{"formula": "amorphous SiBOxNy (Si:B = 87:13, O:N = 69:31)", "xc": "r2SCAN+rVV10", "remark": "a learned potential made the glass; the cells have voids", "vibrational entropy at 300 K [k_B per atom]": 1.48, "zero-point energy [meV atom⁻¹]": 110}
{"formula": "Zr3CBi", "sg": "Cmcm, #63", "xc": "r2SCAN", "energy above the convex hull [meV atom⁻¹]": 0.0, "cohesive energy Ec [eV per atom]": 6.11, "density of states at the Fermi level [per eV per atom]": 0.45, "bare electronic specific heat coefficient γ [mJ/(mol K²)]": 5.35, "crystal density [g cm⁻³]": 8.42, "SOC-corrected formation energy [eV per atom]": -0.698}
{"formula": "Y4RhTe2S", "sg": "P2/m, #10", "xc": "r2SCAN+rVV10", "energy above the convex hull [meV atom⁻¹]": 54, "cohesive energy Ec [eV per atom]": 5.47, "density of states at the Fermi level [per eV per atom]": 0.56, "bare electronic specific heat coefficient γ [mJ/(mol K²)]": 10.48, "crystal density [g cm⁻³]": 5.99, "SOC-corrected formation energy [eV per atom]": -1.550}
{"formula": "K2Mn3V2O8(CO3)", "sg": "P6_3/m, #176", "xc": "r2SCAN+U", "constant-volume heat capacity (Cv, 50 K) [J/(mol K)]": 65, "constant-volume heat capacity (Cv, 100 K) [J/(mol K)]": 175, "constant-volume heat capacity (Cv, 200 K) [J/(mol K)]": 294, "constant-volume heat capacity (Cv, 298 K) [J/(mol K)]": 352, "constant-volume heat capacity (Cv, 600 K) [J/(mol K)]": 428, "constant-volume heat capacity (Cv, 1000 K) [J/(mol K)]": 454}
{"formula": "PdPt2Zn", "sg": "Cmmm, #65", "xc": "r2SCAN", "energy above the convex hull [meV atom⁻¹]": 20, "cohesive energy Ec [eV per atom]": 4.59, "density of states at the Fermi level [per eV per atom]": 0.77, "bare electronic specific heat coefficient γ [mJ/(mol K²)]": 7.24, "crystal density [g cm⁻³]": 15.92, "SOC-corrected formation energy [eV per atom]": -0.336}
{"formula": "Hf5Ni", "sg": "P4/mmm, #123", "xc": "PBEsol+DMFT", "electronic specific heat coefficient Cel/T [mJ/(mol K²)]": 14.820}
{"formula": "CaYRh4Sn2", "sg": "P-6m2", "xc": "PBEsol+DMFT", "electronic specific heat coefficient Cel/T [mJ/(mol K²)]": 13.144}
{"formula": "Ti5Sn3", "sg": "P63/mcm", "xc": "r2SCAN, harmonic, at constant volume", "harmonic heat capacity CV at 298 K (r2SCAN) [J/(mol K)]": 185.6}
{"formula": "HfTi2O", "sg": "Cmmm", "xc": "PBEsol+DMFT", "electronic specific heat coefficient Cel/T [mJ/(mol K²)]": 5.412}
{"formula": "Ce4CNH2", "sg": "P2/m, #10", "xc": "r2SCAN", "energy above the convex hull [meV atom⁻¹]": 13, "cohesive energy Ec [eV per atom]": 4.88, "density of states at the Fermi level [per eV per atom]": 0.98, "bare electronic specific heat coefficient γ [mJ/(mol K²)]": 18.40, "crystal density [g cm⁻³]": 7.11}
{"formula": "Mn2RhSi", "sg": "I-4m2, #119", "xc": "r2SCAN", "energy above the convex hull [meV atom⁻¹]": 72, "cohesive energy Ec [eV per atom]": 4.63, "density of states at the Fermi level [per eV per atom]": 0.51, "bare electronic specific heat coefficient γ [mJ/(mol K²)]": 4.80, "crystal density [g cm⁻³]": 7.59}
{"formula": "orthorhombic perovskite LaTmO3", "xc": "r2SCAN", "vibrational entropy at 50 K [J/(mol K)]": 11.5, "vibrational entropy at 100 K [J/(mol K)]": 38.0, "vibrational entropy at 200 K [J/(mol K)]": 88.0, "vibrational entropy at 298 K [J/(mol K)]": 126.5, "vibrational entropy at 600 K [J/(mol K)]": 205.5, "vibrational entropy at 1000 K [J/(mol K)]": 267.5}
{"formula": "Ho3Pd4Ge4", "sg": "Immm", "xc": "ab initio molecular dynamics (r2SCAN, at a learned potential's melting point)", "latent heat of fusion (AIMD) [kJ/mol]": 273, "solid-to-liquid volumetric change at the melting point [%]": 6.3, "AIMD crystal volume at the calculated melting temperature [Å^3/atom]": 19.71, "melt density from ab initio molecular dynamics at the calculated melting temperature [g cm⁻³]": 8.72, "average atomic diffusion coefficient in the melt at the calculated melting point (AIMD) [10⁻⁵ cm²/s]": 1.3, "N(EF) of the liquid at the calculated Tm (AIMD) [per eV and atom]": 0.46}
{"formula": "Hf2Co2Au", "sg": "P4/mbm, #127", "xc": "PBEsol+DMFT", "electronic specific heat coefficient Cel/T [mJ/(mol K²)]": 14.380}
{"formula": "Hf2Rh2In", "sg": "P4/mbm, #127", "xc": "r2SCAN", "energy above the convex hull [meV atom⁻¹]": 27, "cohesive energy Ec [eV per atom]": 5.98, "density of states at the Fermi level [per eV per atom]": 0.56, "bare electronic specific heat coefficient γ [mJ/(mol K²)]": 6.55, "crystal density [g cm⁻³]": 12.27, "SOC-corrected formation energy [eV per atom]": -0.786}
{"formula": "Ti3TaRu3Co", "sg": "P4mm", "xc": "PBEsol+DMFT", "electronic specific heat coefficient Cel/T [mJ/(mol K²)]": 23.080}
{"formula": "Sr2Ni16Al", "sg": "R3m, #160", "xc": "r2SCAN", "energy above the convex hull [meV atom⁻¹]": 52, "cohesive energy Ec [eV per atom]": 4.35, "density of states at the Fermi level [per eV per atom]": 0.99, "bare electronic specific heat coefficient γ [mJ/(mol K²)]": 44.1, "crystal density [g cm⁻³]": 7.71}
{"formula": "Y2ScCuAl3Ge2", "sg": "Amm2, #38", "xc": "r2SCAN", "energy above the convex hull [meV atom⁻¹]": 7, "cohesive energy Ec [eV per atom]": 4.56, "density of states at the Fermi level [per eV per atom]": 0.40, "bare electronic specific heat coefficient γ [mJ/(mol K²)]": 8.37, "crystal density [g cm⁻³]": 5.03}
{"formula": "ScTiAl4", "sg": "F-43m, #216", "xc": "PBEsol+DMFT", "electronic specific heat coefficient Cel/T [mJ/(mol K²)]": 6.936}
{"formula": "Ta3Fe2", "sg": "P4/mmm, #123", "xc": "r2SCAN", "energy above the convex hull [meV atom⁻¹]": 54, "cohesive energy Ec [eV per atom]": 6.66, "density of states at the Fermi level [per eV per atom]": 0.63, "bare electronic specific heat coefficient γ [mJ/(mol K²)]": 7.45, "crystal density [g cm⁻³]": 14.31, "SOC-corrected formation energy [eV per atom]": -0.037}
{"formula": "Ti4RhAg", "sg": "P4/mmm, #123", "xc": "PBEsol+DMFT", "electronic specific heat coefficient Cel/T [mJ/(mol K²)]": 9.660}
{"formula": "Zr3CoNiRhAl3", "sg": "P-6, #174", "xc": "r2SCAN", "energy above the convex hull [meV atom⁻¹]": 2, "cohesive energy Ec [eV per atom]": 5.45, "density of states at the Fermi level [per eV per atom]": 0.51, "bare electronic specific heat coefficient γ [mJ/(mol K²)]": 10.71, "crystal density [g cm⁻³]": 6.54}
{"formula": "BaAg3Au2", "sg": "P6/mmm", "xc": "r2SCAN", "energy above the convex hull [meV atom⁻¹]": 55, "cohesive energy Ec [eV per atom]": 3.27, "density of states at the Fermi level [per eV per atom]": 0.49, "bare electronic specific heat coefficient γ [mJ/(mol K²)]": 6.96, "crystal density [g cm⁻³]": 10.52, "SOC-corrected formation energy [eV per atom]": -0.352}
{"formula": "amorphous Ti0.58Ta0.42O2.21", "xc": "r2SCAN+rVV10", "remark": "a learned potential made the glass", "vibrational entropy at 300 K [k_B per atom]": 2.21, "zero-point energy [meV atom⁻¹]": 73.8}
{"formula": "In5As3Se3", "sg": "P31m, #157", "xc": "r2SCAN, harmonic", "ω_upper/ω_lower of the lowest phonon gap (r2SCAN, 1 if none)": 1.09, "zero-point vibrational energy (ZPVE) from the r2SCAN meta-GGA [meV atom⁻¹]": 25.4, "vib. entropy (298 K, r2SCAN) [J/(mol K)]": 442}
{"formula": "CaCo2P2", "sg": "I4/mmm, #139", "xc": "PBEsol+DMFT", "electronic specific heat coefficient Cel/T [mJ/(mol K²)]": 20.735}
{"formula": "amorphous SiBOxNy (Si:B = 80:20, O:N = 31:69)", "xc": "r2SCAN+rVV10", "remark": "a learned potential made the glass", "vibrational entropy at 300 K [k_B per atom]": 1.24, "zero-point energy [meV atom⁻¹]": 115}
{"formula": "MgInBi2", "sg": "P4/mmm, #123", "xc": "r2SCAN+rVV10", "energy above the convex hull [meV atom⁻¹]": 123, "cohesive energy Ec [eV per atom]": 2.41, "density of states at the Fermi level [per eV per atom]": 0.46, "bare electronic specific heat coefficient γ [mJ/(mol K²)]": 4.32, "crystal density [g cm⁻³]": 8.31, "SOC-corrected formation energy [eV per atom]": -0.013}
{"formula": "Nb2TaSiGe5", "sg": "C2, #5", "case": "+2.4% biaxial strain in the (001) plane, other dimensions held", "xc": "PBEsol+DMFT", "electronic specific heat coefficient Cel/T [mJ/(mol K²)]": 11.484}
{"formula": "BaLaNi2Ge4", "sg": "Amm2, #38", "xc": "r2SCAN", "energy above the convex hull [meV atom⁻¹]": 55, "cohesive energy Ec [eV per atom]": 4.48, "density of states at the Fermi level [per eV per atom]": 0.47, "bare electronic specific heat coefficient γ [mJ/(mol K²)]": 8.88, "crystal density [g cm⁻³]": 6.94}
{"formula": "Y3Zn4In2", "sg": "C2/m, #12", "xc": "r2SCAN", "energy above the convex hull [meV atom⁻¹]": 33, "cohesive energy Ec [eV per atom]": 3.07, "density of states at the Fermi level [per eV per atom]": 0.54, "bare electronic specific heat coefficient γ [mJ/(mol K²)]": 11.52, "crystal density [g cm⁻³]": 6.44}
{"formula": "Sc3Zr3RuBi2", "sg": "P-62m, #189", "xc": "r2SCAN", "energy above the convex hull [meV atom⁻¹]": 79, "cohesive energy Ec [eV per atom]": 4.95, "density of states at the Fermi level [per eV per atom]": 1.11, "bare electronic specific heat coefficient γ [mJ/(mol K²)]": 23.58, "crystal density [g cm⁻³]": 7.40, "SOC-corrected formation energy [eV per atom]": -0.483}